Computed values

We ran r2SCAN on VRh3 (space group Pm-3m) and found that its plasma energy ħω_p is 5.7 eV, its rms electron speed at E$_{F}$ is 0.57 ×10⁶ m/s, its Allen–Dynes logarithmically averaged phonon energy is 21 meV, its ħω̄_2 is 22 meV, its λ⟨ω²⟩ is 150 meV² and its phonon energy at 50% of the integrated e-ph coupling strength λ is 22 meV.
When a WSeS/Sb$_{2}$Te$_{3}$ van der Waals heterostructure is calculated with r2SCAN+rVV10, the interlayer binding energy per unit area is 15.7 meV/Å^2, the d$_{int}$ is 3.51 Å and the dipole-induced potential step at the interface is 0.0517 eV.